Computed values

r2SCAN+rVV10 run on C6H17Ag2N3O5S2 (P2_1) finished: distance to the convex hull = 98 meV atom⁻¹, cohesive energy = 4.12 eV per atom, theoretical density = 2.46 g cm⁻³
rVV10 run on HfSn2S6 (R-3) finished: formation energy = -0.83 eV per atom
DFT-r2SCAN run on SrIn4 (C2/m), (100) surface, ending in SrIn over In finished: mean of the two principal surface stresses (tension positive) = 0.4 N/m
DFT-PBEsol run on Hf2MoPt (P4/mmm) finished: bulk modulus K = 189 GPa